First-principles data

wolframite-type nickel molybdate (biaxial ε∥ = +1%, (010) plane) was studied in HSE06 (remark: not the ground state), where its lowest Γ-point phonon frequency excluding acoustic modes (imaginary reported as negative) equals 94.92 cm-1.
KF·4H2O in P2_1/c was studied in r2SCAN and r2SCAN+rVV10, where its highest polar longitudinal optical phonon frequency equals 3683 cm-1.
Co3GaGe2 in P6/mmm was studied in r2SCAN, where its DOS(EF) equals 0.34 per eV per atom.
Within r2SCAN, dilute-limit Sn incorporation in rock salt tantalum carbide in Fm-3m (remark: it replaces Ta; with a chemical potential of -1.38 eV for the replaced atom) is found to have a solution energy referenced to the solute's elemental chemical potential of 3.99 eV.
TbAsO4 in I41/amd was studied in r2SCAN, where its principal EFG component Vzz at the As site equals -3.66 ×10²¹ V/m², its arsenic electric field gradient (EFG) asymmetry parameter equals 0.00, its absolute value of the nuclear quadrupole coupling constant of arsenic equals 27.5 MHz, its highest ν_NQR(As) equals 13.8 MHz, its principal EFG component Vzz at the O site equals 12.7 ×10²¹ V/m² and its oxygen electric field gradient (EFG) asymmetry parameter equals 0.09.
Sc3Zr2Zn in P4/mmm was studied in r2SCAN, where its ρλ figure of merit along the worst transport axis equals 55.3 ×10⁻¹⁶ Ω m².
HgBeTe2 in I-42d was studied in r2SCAN+rVV10, where its beryllium electric field gradient (EFG) asymmetry parameter equals 0.00, its absolute value of the nuclear quadrupole coupling constant of beryllium equals 0.055 MHz, its highest ν_NQR(Be) equals 0.027 MHz, its principal EFG component Vzz at the Te site equals -8.28 ×10²¹ V/m² and its tellurium electric field gradient (EFG) asymmetry parameter equals 0.26.
Pt3Au5 in P2/m was studied in r2SCAN, where its partial DOS of Pt 5d states at EF per eV and Pt atom equals 0.61 and its partial DOS of Au 5d states at EF per eV and Au atom equals 0.095.
Within r2SCAN, LaRhGeSi2 in I4mm is found to have an ε′(633 nm) of 0.14 and an ε″(633 nm) of 20.
Electron carriers in BaSr5O6 in C2/m was studied in HSE06 + SOC, where its Seebeck coefficient S at room temperature and doping concentration 1e+18 cm⁻³ equals -515 μV/K, its Seebeck coefficient S at room temperature and doping concentration 1e+19 cm⁻³ equals -319 μV/K, its Seebeck coefficient S at room temperature and doping concentration 1e+20 cm⁻³ equals -140 μV/K and its Seebeck coefficient S at room temperature and doping concentration 1e+21 cm⁻³ equals -36 μV/K.
Within r2SCAN, Ce2CuS4 in P2_1/m is found to have a μ0M of 0.006 T and a P(EF) of -15 %.
CsZnAlAs2 in Cmme was studied in r2SCAN+rVV10, where its splitting of the top two valence bands equals 0.36 eV.
A neutral Te vacancy (site 5 of 5) in Cd2Zn4SeTe5 in P1 (24-atom cell, from the pure elements) was studied in PBEsol+D3(BJ) (remark: doubtful: it includes the strain energy of another functional's geometry), where its formation energy E_f equals 3.03 eV.
Zr3S in Cmcm was studied in r2SCAN, where its Zr 4d electron count per atom (filled states) equals 3.2, its DOS-weighted average of E − EF over occupied Zr 4d states equals -1.78 eV, its S 3p electron count per atom (filled states) equals 4.4 and its DOS-weighted average of E − EF over occupied S 3p states equals -6.01 eV.
Within r2SCAN, Ba8NiAgAu2 in P2/m is found to have an elastic stiffness C44 of 8.5 GPa, an elastic stiffness C55 of 8.1 GPa, an elastic stiffness C66 of 7.2 GPa, an elastic stiffness C15 of 0.7 GPa, an elastic stiffness C25 of -0.2 GPa and an elastic stiffness C35 of 0.5 GPa.
Within r2SCAN, Pd7Al2Si2 in Imm2 is found to have a volume of 14.6 Å³/atom.